Calculated properties

With r2SCAN, we obtain for Ag2CaP4O12 (space group P4/nbm) an isochoric heat capacity (50 K) of 68 J/(mol K), an isochoric heat capacity (100 K) of 148 J/(mol K), an isochoric heat capacity (200 K) of 253 J/(mol K), an isochoric heat capacity (298 K) of 315 J/(mol K), an isochoric heat capacity (600 K) of 408 J/(mol K) and an isochoric heat capacity (1000 K) of 446 J/(mol K).
With r2SCAN, we obtain for Ga2MgTeO6 (space group C2/c) an isochoric heat capacity (50 K) of 26 J/(mol K), an isochoric heat capacity (100 K) of 75 J/(mol K), an isochoric heat capacity (200 K) of 148 J/(mol K), an isochoric heat capacity (298 K) of 188 J/(mol K), an isochoric heat capacity (600 K) of 230 J/(mol K) and an isochoric heat capacity (1000 K) of 242 J/(mol K).
Calculations on CaNi3C4O12 (space group R32) with r2SCAN+U yield an isochoric heat capacity (50 K) of 40 J/(mol K), an isochoric heat capacity (100 K) of 130 J/(mol K), an isochoric heat capacity (200 K) of 244 J/(mol K), an isochoric heat capacity (298 K) of 308 J/(mol K), an isochoric heat capacity (600 K) of 410 J/(mol K) and an isochoric heat capacity (1000 K) of 460 J/(mol K).
With r2SCAN, we obtain for CoAlCr4S8 (space group F-43m) an isochoric heat capacity (50 K) of 39 J/(mol K), an isochoric heat capacity (100 K) of 137 J/(mol K), an isochoric heat capacity (200 K) of 259 J/(mol K), an isochoric heat capacity (298 K) of 304 J/(mol K), an isochoric heat capacity (600 K) of 337 J/(mol K) and an isochoric heat capacity (1000 K) of 344 J/(mol K).
Calculations on FeP4 (space group C2221) with r2SCAN yield an isochoric heat capacity (50 K) of 5.0 J/(mol K), an isochoric heat capacity (100 K) of 31.0 J/(mol K), an isochoric heat capacity (200 K) of 78.5 J/(mol K), an isochoric heat capacity (298 K) of 99.5 J/(mol K), an isochoric heat capacity (600 K) of 117.5 J/(mol K) and an isochoric heat capacity (1000 K) of 122.0 J/(mol K).
With r2SCAN, we obtain for IrRb2F6 (space group P-3m1) an isochoric heat capacity (50 K) of 71.1 J/(mol K), an isochoric heat capacity (100 K) of 125.1 J/(mol K), an isochoric heat capacity (200 K) of 175.5 J/(mol K), an isochoric heat capacity (298 K) of 197.1 J/(mol K), an isochoric heat capacity (600 K) of 216.9 J/(mol K) and an isochoric heat capacity (1000 K) of 221.4 J/(mol K).
With r2SCAN+rVV10, we obtain for Sb4Te3Se3 (space group Cm) an isochoric heat capacity (50 K) of 138 J/(mol K), an isochoric heat capacity (100 K) of 209 J/(mol K), an isochoric heat capacity (200 K) of 238 J/(mol K), an isochoric heat capacity (298 K) of 244 J/(mol K), an isochoric heat capacity (600 K) of 248 J/(mol K) and an isochoric heat capacity (1000 K) of 249 J/(mol K).
Calculations on InCu3O6 (space group Cmmm) with r2SCAN yield an isochoric heat capacity (50 K) of 22 J/(mol K), an isochoric heat capacity (100 K) of 69 J/(mol K), an isochoric heat capacity (200 K) of 147 J/(mol K), an isochoric heat capacity (298 K) of 189 J/(mol K), an isochoric heat capacity (600 K) of 231 J/(mol K) and an isochoric heat capacity (1000 K) of 243 J/(mol K).
Calculations on SnCaSr2Se4 (space group P2/m) with r2SCAN+rVV10 yield an isochoric heat capacity (50 K) of 88.0 J/(mol K), an isochoric heat capacity (100 K) of 155.2 J/(mol K), an isochoric heat capacity (200 K) of 186.4 J/(mol K), an isochoric heat capacity (298 K) of 193.6 J/(mol K), an isochoric heat capacity (600 K) of 198.4 J/(mol K) and an isochoric heat capacity (1000 K) of 199.2 J/(mol K).
Calculations on hexagonal ZrO with r2SCAN yield an isochoric heat capacity (50 K) of 3.4 J/(mol K), an isochoric heat capacity (100 K) of 14.4 J/(mol K), an isochoric heat capacity (200 K) of 31.6 J/(mol K), an isochoric heat capacity (298 K) of 39.8 J/(mol K), an isochoric heat capacity (600 K) of 47.0 J/(mol K) and an isochoric heat capacity (1000 K) of 48.8 J/(mol K).
Experimentally, Fe2SiO4 (Pnma) has a heat capacity of 31.75 cal/(mol K) (298 K). With r2SCAN+U, we obtain for alpha-Fe2SiO4 an isochoric heat capacity (50 K) of 16.1 J/(mol K), an isochoric heat capacity (100 K) of 51.1 J/(mol K), an isochoric heat capacity (200 K) of 99.4 J/(mol K), an isochoric heat capacity (298 K) of 126.0 J/(mol K), an isochoric heat capacity (600 K) of 157.5 J/(mol K) and an isochoric heat capacity (1000 K) of 168.0 J/(mol K).
Calculations on BeZnS2 (space group Cm) with r2SCAN yield an isochoric heat capacity (50 K) of 13.6 J/(mol K), an isochoric heat capacity (100 K) of 36.0 J/(mol K), an isochoric heat capacity (200 K) of 67.6 J/(mol K), an isochoric heat capacity (298 K) of 82.0 J/(mol K), an isochoric heat capacity (600 K) of 94.4 J/(mol K) and an isochoric heat capacity (1000 K) of 98.0 J/(mol K).
With r2SCAN, we obtain for LaSi3N5 (space group P212121) an isochoric heat capacity (50 K) of 15.3 J/(mol K), an isochoric heat capacity (100 K) of 44.1 J/(mol K), an isochoric heat capacity (200 K) of 96.3 J/(mol K), an isochoric heat capacity (298 K) of 135.0 J/(mol K), an isochoric heat capacity (600 K) of 190.8 J/(mol K) and an isochoric heat capacity (1000 K) of 210.6 J/(mol K).
With r2SCAN, we obtain for Sr6CaZr(BO3)6 (space group R-3) an isochoric heat capacity (50 K) of 109 J/(mol K), an isochoric heat capacity (100 K) of 272 J/(mol K), an isochoric heat capacity (200 K) of 448 J/(mol K), an isochoric heat capacity (298 K) of 547 J/(mol K), an isochoric heat capacity (600 K) of 691 J/(mol K) and an isochoric heat capacity (1000 K) of 752 J/(mol K).
Calculations on AgB3O5 (space group Pna2_1) with r2SCAN yield an isochoric heat capacity (50 K) of 20.7 J/(mol K), an isochoric heat capacity (100 K) of 44.1 J/(mol K), an isochoric heat capacity (200 K) of 85.5 J/(mol K), an isochoric heat capacity (298 K) of 119.7 J/(mol K), an isochoric heat capacity (600 K) of 180.0 J/(mol K) and an isochoric heat capacity (1000 K) of 205.2 J/(mol K).
Calculations on Hg3AsSe4I (space group P6_3mc) with r2SCAN+rVV10 yield an isochoric heat capacity (50 K) of 119.7 J/(mol K), an isochoric heat capacity (100 K) of 176.4 J/(mol K), an isochoric heat capacity (200 K) of 208.8 J/(mol K), an isochoric heat capacity (298 K) of 216.9 J/(mol K), an isochoric heat capacity (600 K) of 222.3 J/(mol K) and an isochoric heat capacity (1000 K) of 224.1 J/(mol K).
With r2SCAN+rVV10, we obtain for TlNbOBr4 (space group C2) an isochoric heat capacity (50 K) of 82.6 J/(mol K), an isochoric heat capacity (100 K) of 124.6 J/(mol K), an isochoric heat capacity (200 K) of 152.6 J/(mol K), an isochoric heat capacity (298 K) of 161.7 J/(mol K), an isochoric heat capacity (600 K) of 170.8 J/(mol K) and an isochoric heat capacity (1000 K) of 172.9 J/(mol K).
Calculations on BeP2O6 (space group P2_1/c) with r2SCAN yield an isochoric heat capacity (50 K) of 17.1 J/(mol K), an isochoric heat capacity (100 K) of 44.1 J/(mol K), an isochoric heat capacity (200 K) of 93.6 J/(mol K), an isochoric heat capacity (298 K) of 128.7 J/(mol K), an isochoric heat capacity (600 K) of 184.5 J/(mol K) and an isochoric heat capacity (1000 K) of 207.9 J/(mol K).
Calculations on SnBa2Se2S2 (space group P2_1/m) with r2SCAN+rVV10 yield an isochoric heat capacity (50 K) of 79.8 J/(mol K), an isochoric heat capacity (100 K) of 125.3 J/(mol K), an isochoric heat capacity (200 K) of 156.8 J/(mol K), an isochoric heat capacity (298 K) of 165.9 J/(mol K), an isochoric heat capacity (600 K) of 172.2 J/(mol K) and an isochoric heat capacity (1000 K) of 173.6 J/(mol K).
With r2SCAN+rVV10, we obtain for BaThBr6 (space group Pmma) an isochoric heat capacity (50 K) of 104.0 J/(mol K), an isochoric heat capacity (100 K) of 164.0 J/(mol K), an isochoric heat capacity (200 K) of 189.6 J/(mol K), an isochoric heat capacity (298 K) of 195.2 J/(mol K), an isochoric heat capacity (600 K) of 198.4 J/(mol K) and an isochoric heat capacity (1000 K) of 199.2 J/(mol K).
With r2SCAN, we obtain for PtCdSr3O6 (space group R-3c) an isochoric heat capacity (50 K) of 47 J/(mol K), an isochoric heat capacity (100 K) of 116 J/(mol K), an isochoric heat capacity (200 K) of 194 J/(mol K), an isochoric heat capacity (298 K) of 229 J/(mol K), an isochoric heat capacity (600 K) of 261 J/(mol K) and an isochoric heat capacity (1000 K) of 270 J/(mol K).
With r2SCAN, we obtain for InYTeO6 (space group P-31c) an isochoric heat capacity (50 K) of 25.2 J/(mol K), an isochoric heat capacity (100 K) of 66.6 J/(mol K), an isochoric heat capacity (200 K) of 131.4 J/(mol K), an isochoric heat capacity (298 K) of 168.3 J/(mol K), an isochoric heat capacity (600 K) of 207.0 J/(mol K) and an isochoric heat capacity (1000 K) of 217.8 J/(mol K).
With r2SCAN, we obtain for Fe2W (space group P6_3/mmc) an isochoric heat capacity (50 K) of 15.0 J/(mol K), an isochoric heat capacity (100 K) of 39.6 J/(mol K), an isochoric heat capacity (200 K) of 61.5 J/(mol K), an isochoric heat capacity (298 K) of 68.1 J/(mol K), an isochoric heat capacity (600 K) of 73.2 J/(mol K) and an isochoric heat capacity (1000 K) of 74.1 J/(mol K).
With r2SCAN+rVV10, we obtain for C6H4Cl2CuN2S (space group P2_1/m) an isochoric heat capacity (50 K) of 48 J/(mol K), an isochoric heat capacity (100 K) of 96 J/(mol K), an isochoric heat capacity (200 K) of 152 J/(mol K), an isochoric heat capacity (298 K) of 195 J/(mol K), an isochoric heat capacity (600 K) of 285 J/(mol K) and an isochoric heat capacity (1000 K) of 336 J/(mol K).
When Li2CO3 (C2/c) is measured, the heat capacity is 23.28 cal/(mol K) (single crystal, 298 K). Calculations on zabuyelite (Li2CO3) (space group C2/c) with r2SCAN yield an isochoric heat capacity (50 K) of 10.8 J/(mol K), an isochoric heat capacity (100 K) of 33.6 J/(mol K), an isochoric heat capacity (200 K) of 69.0 J/(mol K), an isochoric heat capacity (298 K) of 91.2 J/(mol K), an isochoric heat capacity (600 K) of 124.2 J/(mol K) and an isochoric heat capacity (1000 K) of 138.6 J/(mol K).
With r2SCAN+rVV10, we obtain for Bi2Ba3Te2S4 (space group R-3m) an isochoric heat capacity (50 K) of 129 J/(mol K), an isochoric heat capacity (100 K) of 212 J/(mol K), an isochoric heat capacity (200 K) of 255 J/(mol K), an isochoric heat capacity (298 K) of 265 J/(mol K), an isochoric heat capacity (600 K) of 272 J/(mol K) and an isochoric heat capacity (1000 K) of 274 J/(mol K).
With r2SCAN+rVV10, we obtain for Sr3Te2S (space group I4/mmm) an isochoric heat capacity (50 K) of 71.4 J/(mol K), an isochoric heat capacity (100 K) of 118.8 J/(mol K), an isochoric heat capacity (200 K) of 140.4 J/(mol K), an isochoric heat capacity (298 K) of 145.2 J/(mol K), an isochoric heat capacity (600 K) of 148.8 J/(mol K) and an isochoric heat capacity (1000 K) of 149.4 J/(mol K).
Calculations on NiRb2O2 (space group I4/mmm) with r2SCAN+U yield an isochoric heat capacity (50 K) of 50.0 J/(mol K), an isochoric heat capacity (100 K) of 82.5 J/(mol K), an isochoric heat capacity (200 K) of 102.0 J/(mol K), an isochoric heat capacity (298 K) of 110.0 J/(mol K), an isochoric heat capacity (600 K) of 119.5 J/(mol K) and an isochoric heat capacity (1000 K) of 122.5 J/(mol K).
Calculations on azurite Cu3(CO3)2(OH)2 with r2SCAN yield an isochoric heat capacity (50 K) of 39 J/(mol K), an isochoric heat capacity (100 K) of 98 J/(mol K), an isochoric heat capacity (200 K) of 174 J/(mol K), an isochoric heat capacity (298 K) of 222 J/(mol K), an isochoric heat capacity (600 K) of 298 J/(mol K) and an isochoric heat capacity (1000 K) of 334 J/(mol K).
With r2SCAN, we obtain for V5KS8 (space group Cm) an isochoric heat capacity (50 K) of 55 J/(mol K), an isochoric heat capacity (100 K) of 158 J/(mol K), an isochoric heat capacity (200 K) of 273 J/(mol K), an isochoric heat capacity (298 K) of 311 J/(mol K), an isochoric heat capacity (600 K) of 339 J/(mol K) and an isochoric heat capacity (1000 K) of 346 J/(mol K).
In the lab, Bi6Ca4O13 (Amm2) shows a heat capacity of 504.1 J/(mol K) (298.15 K). With r2SCAN, we obtain for Bi6Ca4O13 (space group Amm2) an isochoric heat capacity (50 K) of 120 J/(mol K), an isochoric heat capacity (100 K) of 255 J/(mol K), an isochoric heat capacity (200 K) of 416 J/(mol K), an isochoric heat capacity (298 K) of 488 J/(mol K), an isochoric heat capacity (600 K) of 547 J/(mol K) and an isochoric heat capacity (1000 K) of 564 J/(mol K).
With r2SCAN, we obtain for spinel Sc2ZnS4 an isochoric heat capacity (50 K) of 29.4 J/(mol K), an isochoric heat capacity (100 K) of 84.0 J/(mol K), an isochoric heat capacity (200 K) of 139.3 J/(mol K), an isochoric heat capacity (298 K) of 156.8 J/(mol K), an isochoric heat capacity (600 K) of 170.1 J/(mol K) and an isochoric heat capacity (1000 K) of 172.9 J/(mol K).